Task: estimate the HSE06 result for chalcopyrite LiInSe2.
Answer: magnetic moment 0.00 μB per formula unit

Task: estimate the PBE result for tetragonal Li2EuSiO4 (I-42m).
Answer: magnetic moment 7.00 μB per formula unit

Task: estimate the r2SCAN+rVV10 result for tetragonal Cs2HgPdBr6 (I4/mmm).
Answer: magnetic moment 0.00 μB per formula unit

Task: estimate the r2SCAN result for rhombohedral Zr3Ti4N8 (R-3m).
Answer: magnetic moment 0.00 μB per formula unit

Task: estimate the r2SCAN+rVV10 result for tetragonal K2IrBr2Cl4 (I4/mmm).
Answer: magnetic moment 1.00 μB per formula unit

Q: What does WC give for cubic FeCoNiPb (F-43m) (remark: another spin order may be lower)?
A: The magnetic moment is 4.55 μB per formula unit.

Task: estimate the LDA (VWN) result for rhombohedral Ce2TeI2 (R-3m).
Answer: magnetic moment 2.24 μB per formula unit

Q: What does PBE0 give for SrO2 (I4/mmm)?
A: The magnetic moment is 0.00 μB per formula unit.

Q: What does r2SCAN give for orthorhombic CsCuNpS3 (Cmcm)?
A: The magnetic moment is 3.0 μB per formula unit.

Q: What does r2SCAN give for orthorhombic Y5Ge13 (Cmme)?
A: The magnetic moment is 0.00 μB per formula unit.

Task: estimate the AM05 result for orthorhombic MnNi2Pd3Ge3 (Amm2) (remark: another spin order may be lower).
Answer: magnetic moment 3.83 μB per formula unit

Q: What does r2SCAN give for tetragonal Re5Al4Si6 (I4)?
A: The magnetic moment is 0.00 μB per formula unit.

Q: What does r2SCAN give for monoclinic Hf2Ti9AsO24 (P2)?
A: The magnetic moment is 0.00 μB per formula unit.

Q: What does r2SCAN give for Co7Pt6 (R-3m)?
A: The magnetic moment is 16.21 μB per formula unit.

Task: estimate the r2SCAN+SOC result for cubic HfMnRhCo (F-43m) (remark: another spin order may be lower).
Answer: magnetic moment 5.09 μB per formula unit

Q: What does r2SCAN+rVV10 give for orthorhombic KCuSc2Se4 (Cmcm)?
A: The magnetic moment is 0.00 μB per formula unit.

Task: estimate the PBE+U result for Sr2InCrO5 (Ima2).
Answer: magnetic moment 0.00 μB per formula unit

Task: estimate the r2SCAN result for orthorhombic LiGaVO4 (Imma).
Answer: magnetic moment 0.00 μB per formula unit

Task: estimate the r2SCAN result for Sc2TcBe (Fm-3m).
Answer: magnetic moment 0.00 μB per formula unit

Q: What does r2SCAN+rVV10 give for CaPb2Cl6 (P-62m)?
A: The magnetic moment is 0.00 μB per formula unit.

Task: estimate the r2SCAN+rVV10 result for monoclinic Mn2CoS2O4 (Cm) (remark: another spin order may be lower).
Answer: magnetic moment 6.49 μB per formula unit

Q: What does r2SCAN+rVV10 give for rhombohedral YInN2 (R-3m)?
A: The magnetic moment is 0.00 μB per formula unit.

Task: estimate the r2SCAN result for tetragonal WNi12Al3 (P4/mmm).
Answer: magnetic moment 1.10 μB per formula unit

Q: What does r2SCAN give for tetragonal Zr2TaSe (P4/nmm)?
A: The magnetic moment is 0.00 μB per formula unit.